BaBiAuSe₃ in No. 11 by r²SCAN shifted to the HSE06 gap with spin–orbit coupling → calculated optical absorption onset relative to E_g 0.61 eV, energy at which direct absorption first reaches 10 per micrometre 2.15 eV, absorption coefficient at 589 nm from direct transitions 9.0 per μm, ideal PCE at 0.5 μm absorber thickness (direct transitions only) 16.7 %
Ba4Ta2O9 in P63/m, Bi substituting for Ba (site 3 of 3), 1 in 8 by SevenNet-l3i5 (machine-learned potential) → substitutional energy 5.2 eV
rhombohedral RbLuSe₂(101̄4) with a cubic TiN(100) overlayer by r²SCAN+rVV10 → minimum interfacial distance 2.35 Å, interface dipole Δ 0.00181 eV
CsCdP₃O₉ in No. 62, Cl replacing O (ClO), 4c position, (x, y, z) = (0.36, 0.25, 0.57), growth chemical potentials minimizing the defect's E_form by r²SCAN with HSE06 band edges → defect formation energy at mid-gap 1.42 eV
Fr₃NaCl₄ in No. 38 by r²SCAN+rVV10 → distance to the convex hull 79 meV/atom, crystal density 4.62 g/cm³, ΔE_f with SOC -2.158 eV atom⁻¹
α-InCl in P213, ion: Cl, by: vacancy, directions: 3 by r²SCAN+rVV10 (on a learned potential's structures, which DFT didn't relax again where its forces were small, with any size correction from that potential's own relaxations) → 3D Cl vacancy migration barrier 0.44 eV
KNa2TlBrCl3 in Pm by HSE03 → calculated band-gap energy 4.3 eV
K₃Na₂IrO₆ in No. 12 by r²SCAN → first-neighbor distance r(Ir–O) 1.92 Å, first-neighbor distance r(Na–O) 2.39 Å, first-neighbor distance r(K–O) 2.56 Å
Ti2NbIr5 in Pbam by r²SCAN → avg. Im ε_inter for λ from 800 to 2500 nm 50
Na₂Cr₃NbSe₈ in No. 10 by r²SCAN → CBM effective mass 0.71 m_0
Pr₂Ni₃Ge₅ in No. 72 by r²SCAN → Ge 4p electron count per atom (filled states) 2.8, barycentre of the filled part of the Ge 4p band referenced to the Fermi energy -3.65 eV
CeNiSi₂ in No. 63 by r²SCAN → largest sphere-integrated spin magnetisation 0.65 μB
C₂₆H₂₄Br₂CuN₄O₈ in No. 2 by r²SCAN+rVV10 → first-neighbor distance r(H–O) 0.97 Å, first-neighbor distance r(N–H) 1.02 Å, first-neighbor distance r(H–C) 1.08 Å, first-neighbor distance r(C–O) 1.25 Å, first-neighbor distance r(N–C) 1.33 Å, nearest-neighbour spacing d(C–C) 1.39 Å
C₁₄H₁₄N₂O₄S in No. 2 by r²SCAN → r2SCAN-calculated gap in the absence of spin-orbit effects 2.04 eV
NASICON-type AgSn₂(PO₄)₃ by r²SCAN (remark: has imaginary modes) → phonon ω_min (imaginary modes negative) -68 cm-1, upper limit of the phonon spectrum 1261 cm-1, frequency of the highest longitudinal optical (LO) mode at the Γ point 1261 cm-1
ZnBeS₂ in No. 31 by r²SCAN → highest linear electro-optical (Pockels) coefficient 0.92 pm/V, max. electro-optic FOM (n³r) 11.1 pm/V, largest n³r divided by the dielectric constant along the field 1.40 pm/V